Computed values

Cs$_{5}$Nb$_{2}$S$_{4}$Cl$_{9}$ (Immm), point defect Br$_{\mathrm{Cl}}$, site 2b at 0 0.5 0.5, in the growth that favours it most / r2SCAN+rVV10 with HSE06 band edges / formation energy with Fermi level at valence band top (charge 0): 0.17 eV
Ag$_{2}$MnF$_{8}$ (P$\bar{3}$m1) / r2SCAN+U shifted to the HSE06 gap / refractive index at 589 nm (across c): 1.92 / refractive index at 589 nm (along c): 4.50
La$_{2}$SnS$_{5}$ (Pbam), point defect Mg$_{\mathrm{La}}$, in the growth that favours it most / r2SCAN with HSE06 band edges / formation energy with Fermi level in mid gap: 1.19 eV
Ni5Ga3 (Pbam) / r²SCAN / colour CIELAB (L*): 81 / colour CIELAB (a*): 1 / colour CIELAB (b*): 11 / colour CIELAB (C*): 11